Eu(OH)Br (space group C2/m) was studied in r2SCAN, where its phonon cutoff frequency equals 3769 1/cm, its zone-center wavenumber νLO of the highest longitudinal mode equals 3769 1/cm, its ⟨ωph⟩ equals 525 1/cm, its first-moment Debye temperature equals 1007 K, its largest gap in the phonon spectrum equals 3112 1/cm and its ZPE equals 97.7 meV/atom.